Computed values

| crystal | space group | theory | result |
|---|---|---|---|
| Cd<sub>3</sub>Mg<sub>3</sub>S<sub>4</sub>Se<sub>2</sub> | P3m1 | DFT (PBE) | unit-cell volume 309.7 Å³; number of formula units Z 1 |
| CsPO2H2 | Pnma | DFT (r2SCAN) | unit-cell volume (Z = 4) 443.2 Å³; volume per atom 18.47 Å³ |
| Cd<sub>5</sub>Hg<sub>7</sub>S<sub>10</sub>Se<sub>2</sub> | Pm | Stillinger-Weber (force field) | unit-cell volume (24 atoms) 611.3 Å³; volume per atom 25.47 Å³ |
| Co-Mn compound CoMn | Pm-3m | DFT (PBEsol) | unit-cell volume (Z = 1) 22.16 Å³; volume per atom 11.08 Å³ |
| beta-TiCu<sub>3</sub> | - | hybrid DFT (HSE06) | unit-cell volume (Z = 2) 103.2 Å³ |
| Cs<sub>2</sub>NaCrCl<sub>6</sub> (cesium sodium chromium chloride) | P-3m1 | r2SCAN+U+rVV10 | unit-cell volume 280.9 Å³; number of formula units Z 1 |
| NaMn<sub>2</sub>SbO<sub>6</sub> | C2/m | DFT (r2SCAN) | unit-cell volume (Z = 2) 269.6 Å³ |
| Y-Co-Zn-Pb compound Y<sub>2</sub>CoZn<sub>4</sub>Pb<sub>4</sub> | Pmm2 | SevenNet-l3i5 (machine-learned potential) | unit-cell volume 248.3 Å³; number of atoms in the cell 11 |
| CuSnO<sub>2</sub> (copper tin oxide) | P4mm | DFT (LDA) | unit-cell volume (4 atoms) 57.56 Å³; volume per atom 14.39 Å³ |
| Ga-I | - | DFT (LDA) | unit-cell volume (8 atoms) 148.3 Å³ |
| Ca-Ga-Al compound CaGa<sub>3</sub>Al<sub>4</sub> | P4/mmm | DFT (r2SCAN) | unit-cell volume (8 atoms) 155.8 Å³ |
| PtZrSe<sub>3</sub>Te | Pm | rev-vdW-DF2 | unit-cell volume 143.2 Å³; number of formula units Z 1 |
| PtCu4 | Immm | SevenNet-l3i5 (machine-learned potential) | unit-cell volume 126.0 Å³; number of formula units Z 2; volume per atom 12.60 Å³ |
| KRbLi2S2 | P4mm | PET-MAD-S 1.6 (machine-learned potential) | unit-cell volume 135.9 Å³; number of atoms in the cell 6; volume per atom 22.65 Å³ |
| Pb<sub>5</sub>Se<sub>3</sub>Te<sub>2</sub> | Immm | r2SCAN+rVV10 | unit-cell volume 620.6 Å³; number of atoms in the cell 20 |
| AgCo<sub>3</sub>CrSe<sub>5</sub> (silver cobalt chromium selenide) | R3m | DFT (r2SCAN) | unit-cell volume (hexagonal axes) 638.1 Å³; number of atoms in the cell 30; volume per atom 21.27 Å³ |
| Hf-Ni-Al compound HfNiAl | P-62m | DFT (PBEsol) | unit-cell volume 136.8 Å³; number of formula units Z 3 |
| Nb2Ta2CN2 | Imm2 | SG4 | unit-cell volume 165.7 Å³; number of atoms in the cell 14 |
| Hf<sub>3</sub>ZrO<sub>8</sub> (hafnium zirconium oxide) | P-4m2 | DFT (PBEsol) | unit-cell volume 130.6 Å³; number of atoms in the cell 12 |
| SrPb2AcO6 | Imm2 | DFT (PBE) | unit-cell volume (Z = 2) 328.2 Å³ |
| rocksalt LiI | - | MS2 | unit-cell volume 211.3 Å³; number of atoms in the cell 8 |
| Mn-Co-Ni-Cd compound MnCoNiCd | F-43m | DFT (r2SCAN) | unit-cell volume (Z = 4) 217.0 Å³ |
| TiSi (titanium silicide) | Cmmm | DFT (LDA) | unit-cell volume 55.18 Å³; number of atoms in the cell 4; volume per atom 13.79 Å³ |
| ZnPbHg6Te8 | Pm | DFT (PBEsol) | unit-cell volume 558.4 Å³; number of atoms in the cell 16 |
| Lu<sub>2</sub>Si<sub>2</sub>O<sub>7</sub> | C2/m | DFT (r2SCAN) | unit-cell volume (22 atoms) 277.6 Å³ |
| Ge<sub>2</sub>MoO<sub>7</sub> | I2<sub>1</sub>2<sub>1</sub>2<sub>1</sub> | DFT (r2SCAN) | unit-cell volume 612.4 Å³; number of formula units Z 4 |
| Li-La-Co compound Li<sub>2</sub>La<sub>2</sub>Co<sub>15</sub> | R-3m | DFT (PBE) | unit-cell volume (hexagonal axes) 759.8 Å³; number of formula units Z 3 |
| SrMg<sub>2</sub>P<sub>2</sub> (strontium magnesium phosphide) | I4/mmm | hybrid DFT (HSE06) | unit-cell volume (Z = 2) 225.4 Å³; volume per atom 22.54 Å³ |
| MgCd<sub>6</sub>O<sub>7</sub> (magnesium cadmium oxide) | Imm2 | MACE-MPA-0 (machine-learned potential) | unit-cell volume 455.0 Å³; number of atoms in the cell 28 |
| MnGa4 | Im-3m | DFT (PBE) | unit-cell volume (Z = 2) 175.4 Å³ |
| Ta3MoC4 | Pm-3m | PET-MAD-S 1.6 (machine-learned potential) | unit-cell volume (Z = 1) 87.24 Å³ |
| stibnite (Sb<sub>2</sub>S<sub>3</sub>) | - | r2SCAN+D3(BJ) | unit-cell volume (Z = 4) 489.5 Å³ |